Ca2Au7Ge2 (C2/m); r²SCAN; Ca 3d partial density of states at the Fermi level per eV per Ca atom 0.31; Au 5d partial density of states at the Fermi level per eV per Au atom 0.085; Ge 4s partial density of states at the Fermi level per eV per Ge atom 0.081; Ge 4p partial density of states at the Fermi level per eV per Ge atom 0.56